DFT-r2SCAN run on Hf2Zr2O (P4/mmm) finished: real permittivity ε′ at 633 nm = 2.9, imaginary part of the dielectric function at 633 nm = 29
DFT-r2SCAN run on PdPtZnIn (F4̄3m, No. 216) finished: real permittivity ε′ at 633 nm = -8.0, imaginary part of the dielectric function at 633 nm = 5.1
DFT-r2SCAN run on VFeB3 (Cmcm) finished: real permittivity ε′ at 633 nm = 3.9, imaginary part of the dielectric function at 633 nm = 24
DFT-r2SCAN run on YNi3ZnB (P6/mmm) finished: real permittivity ε′ at 633 nm = -8.0, imaginary part of the dielectric function at 633 nm = 15
DFT-r2SCAN run on Ba₄Pd₂O (I4/mmm, No. 139) finished: real permittivity ε′ at 633 nm = 6.2, imaginary part of the dielectric function at 633 nm = 10
DFT-r2SCAN run on BaZnGa₃ (I4mm, No. 107) finished: real permittivity ε′ at 633 nm = -3.6, imaginary part of the dielectric function at 633 nm = 21
DFT-r2SCAN run on CmAuAl₄Ge₂ (R3̄m, No. 166) finished: real permittivity ε′ at 633 nm = 13, imaginary part of the dielectric function at 633 nm = 19
DFT-r2SCAN run on Chevrel-phase Mo₃Se₄ finished: real permittivity ε′ at 633 nm = 15, imaginary part of the dielectric function at 633 nm = 13
r²SCAN+rVV10 run on La4GeAs2Se (P2/m) finished: real permittivity ε′ at 633 nm = 5.8, imaginary part of the dielectric function at 633 nm = 7.9
DFT-r2SCAN run on Cu₁₂GaAl₃ (P4/mmm, No. 123) finished: real permittivity ε′ at 633 nm = -8.3, imaginary part of the dielectric function at 633 nm = 4.1
DFT-r2SCAN run on Mg₂Pd₃P₂ (C2/m, No. 12) finished: real permittivity ε′ at 633 nm = -0.70, imaginary part of the dielectric function at 633 nm = 14
DFT-r2SCAN run on Sc₅RuAg₄ (P4/mmm, No. 123) finished: real permittivity ε′ at 633 nm = -1.1, imaginary part of the dielectric function at 633 nm = 11
DFT-r2SCAN run on Ba₃Pd₂Ga₃ (Cmcm, No. 63) finished: real permittivity ε′ at 633 nm = -4.7, imaginary part of the dielectric function at 633 nm = 11
DFT-r2SCAN run on Hf₃PdC (Cmcm, No. 63) finished: real permittivity ε′ at 633 nm = -2.6, imaginary part of the dielectric function at 633 nm = 19
DFT-r2SCAN run on cubic Laves phase TmAl₂ finished: real permittivity ε′ at 633 nm = 3.0, imaginary part of the dielectric function at 633 nm = 39
DFT-r2SCAN run on Mg₆CrS₈ (Fm3̄m, No. 225) finished: real permittivity ε′ at 633 nm = 4.0, imaginary part of the dielectric function at 633 nm = 0.77